AuCs$_2$P in Cmcm, No. 63 by r²SCAN => formation energy per atom -0.6 eV/atom
Zr6Co23 in Fm-3m by r²SCAN => average volume of zirconium atoms by Bader partitioning 14.8 Å³, average volume of cobalt atoms by Bader partitioning 12.6 Å³
Bi$_3$Pd$_{12}$Pt in P4/mmm, No. 123 by r²SCAN => average Bader charge of Pd -0.15 e, average Bader charge of Pt -0.30 e, average Bader charge of Bi 0.70 e
YPO4·2H2O in C2/c, holes by HSE06 + SOC (remark: The holes are so heavy that they may hop rather than move in bands, which the calculation assumes) => Seebeck coefficient at 900 K and a carrier concentration of 1e+18 cm⁻³ 888 μV K⁻¹, Seebeck coefficient at 900 K and a carrier concentration of 1e+19 cm⁻³ 690 μV K⁻¹, Seebeck coefficient at 900 K and a carrier concentration of 1e+20 cm⁻³ 492 μV K⁻¹, Seebeck coefficient at 900 K and a carrier concentration of 1e+21 cm⁻³ 294 μV K⁻¹
BiPtSe in P2$_1$3, No. 198, neutral Bi-site vacancy, μ_Bi at the Bi-rich limit by r²SCAN => formation energy without structural relaxation 2.50 eV, ΔM$_{tot}$ 0.0 μB
Mg6Pd2Au in P-3m1 by r²SCAN => per-atom electron population of the occupied Pd(4d) states 9.7, E$_F$-referenced center of mass of the occupied Pd 4d partial DOS -3.07 eV, per-atom electron population of the occupied Au(5d) states 9.8, E$_F$-referenced center of mass of the occupied Au 5d partial DOS -5.22 eV
SiGeO4 in Cc by DFT-LDA (remark: doubtful: it includes the strain energy of another functional's geometry) => energy of mixing ΔE$_{mix}$ (reference states: GeO$_2$ and SiO$_2$, both in space group Ama2) 12.30 meV/atom
Ca$_4$CuRhZn$_2$ in P-6m2, No. 187 by r2SCAN+rVV10 => Cu–Zn nearest-neighbor distance 2.44 angstrom, Rh–Zn nearest-neighbor distance 2.44 angstrom, Ca–Rh nearest-neighbor distance 3.06 angstrom, Ca–Zn nearest-neighbor distance 3.06 angstrom